DFT results

We ran r²SCAN on FeSbO3 (C2/c) and found that its unit cell volume (Z = 8) is 609.6 Å³.